DFT results

crystal  symmetry  theory  result
C₁₅H₁₁N₃O₄S  P2₁  r2SCAN+rVV10  electrons per atom (filled shells, C 2p) 2.8; band centre from the valence band top (filled shells, C 2p) -5.12 eV; electrons per atom (filled shells, H 1s) 0.7; band centre from the valence band top (filled shells, H 1s) -6.26 eV; electrons per atom (filled shells, O 2p) 4.6; band centre from the valence band top (filled shells, O 2p) -4.01 eV
Cu2F5  P-1  DFT (r2SCAN)  shear modulus 28.4 GPa; Young's modulus 71.7 GPa; Poisson ratio 0.26; density 4.49 g/cm³; hydrostatic bulk modulus 44.6 GPa; universal anisotropy index 3.2